According to hybrid DFT (HSE06), triclinic BaAl2SiSe6 (P1) (-1.2% biaxial strain in the (010) plane) has a lowest optical phonon at the zone centre (negative if imaginary) of 46.43 cm⁻¹.

At the DFT (r2SCAN) level, Ga3SbN3As (P3m1) shows a lowest optical phonon at the zone centre (negative if imaginary) of 43.49 cm⁻¹.

According to SevenNet-0 (machine-learned potential), monoclinic Ca3Hg2P4 (C2/m) (on the lattice of Ca3Zn2P4) has a lowest optical phonon at the zone centre (negative if imaginary) of 48.92 cm⁻¹.

At the PET-OMAD-S (machine-learned potential) level, monoclinic zinc chromate (P2/c) shows a lowest optical phonon at the zone centre (negative if imaginary) of -67.98 cm⁻¹.

According to DFT (r2SCAN), monoclinic Na2Au2SnPbO4 (C2) (on the lattice of Ag2Au2SnPbO4) has a lowest optical phonon at the zone centre (negative if imaginary) of -60.24 cm⁻¹.

At the hybrid DFT (HSE06) level, hexagonal Cu3Sn (P63/mmc) shows a lowest optical phonon at the zone centre (negative if imaginary) of 87.07 cm⁻¹.

At the WC level, CuF3 (R-3c) (+1.2% biaxial strain in the (10-10) plane) (remark: doubtful: the pseudopotential, basis or grid may have caused an error) shows a lowest optical phonon at the zone centre (negative if imaginary) of 155.5 cm⁻¹.

According to HISS, triclinic ordered AgIn0.5Al0.5SSe (P1) has a lowest optical phonon at the zone centre (negative if imaginary) of 38.76 cm⁻¹.

According to DFT (r2SCAN), trigonal ordered Mg0.25Cd0.75S0.75Se0.25 (P3m1) (+2.4% biaxial strain in the (0001) plane, other dimensions held) has a lowest optical phonon at the zone centre (negative if imaginary) of 34.98 cm⁻¹, a mean electronic relative permittivity of 5.163 and a long-wavelength refractive index (mean over directions) of 2.272.

According to DFT-PBEsol, tetragonal CaIr2SiGe (P4/nmm) has a lowest optical phonon at the zone centre (negative if imaginary) of 57.75 cm⁻¹.

At the PBEsol+D3 level, H4NBr phase III (+1.5% uniaxial strain along [100], other dimensions held) shows a lowest optical phonon at the zone centre (negative if imaginary) of 77.09 cm⁻¹.

According to N12, rhombohedral CdHg6Se5Te2 (R3m) has a lowest optical phonon at the zone centre (negative if imaginary) of 13.40 cm⁻¹.

According to DFT-PBEsol, tau-MnAl (P4/mmm) (-1% uniaxial strain along [100]) has a lowest optical phonon at the zone centre (negative if imaginary) of 295.0 cm⁻¹.

At the MACE-MPA-0 (machine-learned potential) level, rhombohedral InGeTe2 (R-3m) shows a lowest optical phonon at the zone centre (negative if imaginary) of 48.44 cm⁻¹.

At the DFT-PBEsol level, orthorhombic Ru4NiPdAl4 (Amm2) (-1.5% uniaxial strain along [001]) shows a lowest optical phonon at the zone centre (negative if imaginary) of -53.94 cm⁻¹.

At the DFT-PBEsol level, orthorhombic BaMgGe (Pnma) shows a lowest optical phonon at the zone centre (negative if imaginary) of 54.39 cm⁻¹.

According to DFT-PBEsol, HfV2PtS8 (C2/m) (on the lattice of HfSn2PtS8) has a lowest optical phonon at the zone centre (negative if imaginary) of -212.9 cm⁻¹.

According to MACE-MPA-0 (machine-learned potential), cubic NbPtCu4 (F-43m) (-1.6% biaxial strain in the (110) plane) has a lowest optical phonon at the zone centre (negative if imaginary) of 89.02 cm⁻¹.

According to PET-OMat-S (machine-learned potential), tetragonal SnGeSi4 (I-4m2) has a lowest optical phonon at the zone centre (negative if imaginary) of 80.86 cm⁻¹.

According to MACE-MPA-0 (machine-learned potential), hexagonal ZrAgAl (P-6m2) (+0.75% uniaxial strain along [0001]) has a lowest optical phonon at the zone centre (negative if imaginary) of 92.68 cm⁻¹.

At the DFT-PBEsol level, NaLi2BiI6 (R3) (+3% biaxial strain in the (0001) plane) shows a lowest optical phonon at the zone centre (negative if imaginary) of 36.36 cm⁻¹, a mean electronic relative permittivity of 5.090, a long-wavelength refractive index (mean over directions) of 2.256 and a birefringence (extraordinary less ordinary index) of -0.017.

At the PET-OMAD-S (machine-learned potential) level, monoclinic CaSnC4N4S4 (C2) shows a lowest optical phonon at the zone centre (negative if imaginary) of 48.96 cm⁻¹.

According to PET-OMat-S (machine-learned potential), ScIrSi3 (I4mm) has a lowest optical phonon at the zone centre (negative if imaginary) of 107.7 cm⁻¹.

At the DFT-PBEsol level, Ruddlesden-Popper Ba2SnO4 (I4/mmm) shows a lowest optical phonon at the zone centre (negative if imaginary) of 86.73 cm⁻¹.

At the PBE0 level, dreyerite (bismuth vanadate) (+1.6% uniaxial strain along [100], other dimensions held) shows a lowest optical phonon at the zone centre (negative if imaginary) of -32.73 cm⁻¹.

According to DFT-PBEsol, monoclinic ordered YAl0.5In0.5O3 (Cm) (-3% biaxial strain in the (100) plane, other dimensions held) has a lowest optical phonon at the zone centre (negative if imaginary) of 86.74 cm⁻¹.

At the DFT (r2SCAN) level, Zn4S2SeTe (I-42m) shows a lowest optical phonon at the zone centre (negative if imaginary) of 76.02 cm⁻¹.

At the hybrid DFT (HSE06) level, Nb4Ni (C2/m) shows a lowest optical phonon at the zone centre (negative if imaginary) of 99.35 cm⁻¹.

According to DFT-PBEsol, LaZnCu4 (F-43m) has a lowest optical phonon at the zone centre (negative if imaginary) of 97.76 cm⁻¹, an electron-phonon coupling constant λ of 0.469 and an electrons' mean free path at 300 K of 4.191 nm.

According to DFT-PBEsol, tetragonal TiNbSb (I4/mmm) has a lowest optical phonon at the zone centre (negative if imaginary) of 93.57 cm⁻¹.

According to DFT (r2SCAN), rhombohedral Na2LaO6I (R-3) (-1% biaxial strain in the (11-20) plane) has a lowest optical phonon at the zone centre (negative if imaginary) of 115.5 cm⁻¹, a mean electronic relative permittivity of 3.395 and a long-wavelength refractive index (mean over directions) of 1.843.

According to DFT-PBEsol, monoclinic Ni2BiPO7 (Cm) (on the lattice of Ni2VPO7) has a lowest optical phonon at the zone centre (negative if imaginary) of 26.66 cm⁻¹.